Simulation summary

At the r2SCAN+U level, ZnFeAlO4 in Imma shows a shear modulus μ of 91.7 GPa, a Young's modulus (Y) of 238 GPa, a Poisson ratio (ν) of 0.30, a density of 4.99 g/cc, an inverse volume compressibility of 196 GPa and an elastic anisotropy (universal index) of 0.58.
According to r2SCAN, La3In2Al in P-3m1 has a shear modulus μ of 24.9 GPa, a Young's modulus (Y) of 64.3 GPa, a Poisson ratio (ν) of 0.29, a density of 6.22 g/cc, an inverse volume compressibility of 51.8 GPa and an elastic anisotropy (universal index) of 2.9.
According to r2SCAN, BaNiSn6 in R-3m has a shear modulus μ of 22.2 GPa, a Young's modulus (Y) of 58.7 GPa, a Poisson ratio (ν) of 0.32, a density of 6.67 g/cc, an inverse volume compressibility of 54.2 GPa and an elastic anisotropy (universal index) of 3.4.
According to r2SCAN, MgZrPd2Sb2 in I-42d has a shear modulus μ of 48.0 GPa, a Young's modulus (Y) of 125 GPa, a Poisson ratio (ν) of 0.31, a density of 7.46 g/cc, an inverse volume compressibility of 108 GPa and an elastic anisotropy (universal index) of 0.21.
According to r2SCAN, BaAg6In4 in P-6 has a shear modulus μ of 17.9 GPa, a Young's modulus (Y) of 49.1 GPa, a Poisson ratio (ν) of 0.37, a density of 8.27 g/cc, an inverse volume compressibility of 63.6 GPa and an elastic anisotropy (universal index) of 1.1.
According to r2SCAN, NbWSi4 in C2/m has a shear modulus μ of 169 GPa, a Young's modulus (Y) of 398 GPa, a Poisson ratio (ν) of 0.18, a density of 7.69 g/cc, an inverse volume compressibility of 203 GPa and an elastic anisotropy (universal index) of 0.63.
At the r2SCAN level, Pd3Ag2Sn in Cmmm shows a shear modulus μ of 44.7 GPa, a Young's modulus (Y) of 121 GPa, a Poisson ratio (ν) of 0.35, a density of 11 g/cc, an inverse volume compressibility of 135 GPa and an elastic anisotropy (universal index) of 1.2.
At the r2SCAN level, Pd4Te in P-421c shows a shear modulus μ of 27 GPa and a Young's modulus (Y) of 77 GPa.